DFT results

Task: estimate the r2SCAN with HSE06 band edges result for Sc vacancy in scheelite-type ScVO4 (space group I41/a) (in the growth that favours it most).
Answer: midgap formation energy 3.53 eV

Task: estimate the r2SCAN with HSE06 band edges result for the hydrogen interstitial in Dion–Jacobson CsBa2Ta3O10 (at the defect's most favorable μ limit).
Answer: midgap formation energy -0.51 eV